First-principles data

Q: What does DFT-r2SCAN give for LiZnPO4 (R3)?
A: The gap slope with pressure is 44.2 meV/GPa, the theoretical gap slope with log volume is -3.82 eV, the theoretical least direct gap slope with log volume is -3.82 eV and the hydrostatic bulk modulus is 86.5 GPa.